DFT results

formula  symmetry  theory  remark  result
Al1 Hf1 Re3 Sc1  P-3m1  r²SCAN  -  net moment 0.00 μB/formula unit
Mn3Pt  Pm-3m  GGA-PBEsol  -  magnetic moment 1.61 μB/formula unit
Al2 Pr1 Si2  P-3m1  BEEF-vdW  other calculations of this phase find no net moment  net magnetic moment 2.50 μB/formula unit
L12 Ni3Fe  Pm-3m  r2SCAN+rVV10  -  magnetic moment 5.29 μB/formula unit
Ga2 La1 Ti2  I4/mmm  WC  another spin order may be lower  total spin moment 1.70 μB/formula unit
Zn2Mn3O8  C2/m  GGA-PBEsol  -  total magnetic moment per formula unit 9.00 μB
cubic perovskite strontium cobaltate  Pm-3m  LDA  -  net magnetic moment per formula unit 2.55 μB
Hf1 O8 Sn3  Immm  r²SCAN  -  net moment 0.00 μB per formula unit